Simulation summary

* double perovskite Sr2YbSbO6: r²SCAN conventional cell volume (Z = 2) 276.0 Å³
* CoMn4O4(PO4) in #119: r²SCAN cell volume 303.5 Å³, number of formula units Z 2, volume per atom 10.84 Å³
* BeSi2CN2 in #36: HSE unit cell volume (48 atoms) 428.2 Å³
* LaPt3Al2 in #191: optB88-vdW unit cell volume 110.9 Å³, number of formula units Z 1, volume per atom 18.49 Å³